Calculated properties

[PBEsol+D3] Cd2SnO4 in Pbam, +3.6% shear strain between [001] and [010]: min. optical phonon freq. at Γ (imag. as negative) = 73.95 cm^-1
[MACE-MPA-0 (machine-learned potential)] Rh3Pd3Zn3InGa2 in Cmm2, at 4 GPa: min. optical phonon freq. at Γ (imag. as negative) = 59.48 cm^-1
[HSE] ordered NaIn₀.₅Ga₀.₅Se₂ in I-4, at 1 GPa: min. optical phonon freq. at Γ (imag. as negative) = 53.18 cm^-1
[GGA-PBEsol] ordered HgSi₀.₂₅Ge₀.₇₅Te in P3m1: min. optical phonon freq. at Γ (imag. as negative) = 43.91 cm^-1
[GGA-PBEsol] LuScO2S in P4mm, on the lattice of LaScO2S: min. optical phonon freq. at Γ (imag. as negative) = 58.86 cm^-1, relative permittivity εr (electronic contribution, averaged over directions) = 5.112, n∞ (orientational average) = 2.261, optical anisotropy Δn (ne − no) = -0.020
[GGA-PBEsol] In3GaPAs3 in P3m1: min. optical phonon freq. at Γ (imag. as negative) = 36.39 cm^-1
[HSE] Mg₂Sr in Fd-3m: min. optical phonon freq. at Γ (imag. as negative) = 103.0 cm^-1
[CHGNet 0.3.0 (machine-learned potential)] GdVO₄ in P4/nbm: min. optical phonon freq. at Γ (imag. as negative) = 75.55 cm^-1
[r²SCAN] SrMgAu₂Sn in I-4m2: min. optical phonon freq. at Γ (imag. as negative) = 52.21 cm^-1
[GGA-PBEsol] Cu₂ZrP₂ in P-3m1, +4.5% uniaxial strain parallel to [0001]: min. optical phonon freq. at Γ (imag. as negative) = 111.5 cm^-1
[PET-OMAD-S (machine-learned potential)] Si2GeGa in Cm (remark: doubtful: it relaxed to a cell whose proportions differ from the given one's by over 8%): min. optical phonon freq. at Γ (imag. as negative) = 83.57 cm^-1
[r²SCAN] ordered Ga₀.₂In₀.₈As₀.₆Sb₀.₄ in R3m: min. optical phonon freq. at Γ (imag. as negative) = 28.43 cm^-1